First-principles data

- CuYBaS3 (Cmcm, orthorhombic), +2.25% shear, axes [001] and [010]: PBEsol lowest optical-branch frequency at the BZ center (negative for an imaginary mode) 62.49 1/cm
- In5YLa4 (P4/mmm, tetragonal): r2SCAN (remark: metallic, and in good metals electrons carry most of the heat) K/G 2.32, longitudinal wave velocity 3.53 km/s, speed of sound (transverse waves) 1.84 km/s, average acoustic velocity 2.06 km/s, Debye temperature TD 197 K, amorphous limit of the lattice thermal conductivity 0.42 W/mK
- Ti2Si2O7 (Fdd2, orthorhombic): r2SCAN+U modulus of rigidity (G) 74 GPa, elastic modulus 192 GPa
- Ti5MoZn4 (P4/mmm), neutral Zn-on-Ti antisite (site 2 of 3), 40-atom cell, from the pure elements: r2SCAN+rVV10+SOC (remark: doubtful: it includes the strain energy of another functional's geometry) formation energy E_f 0.49 eV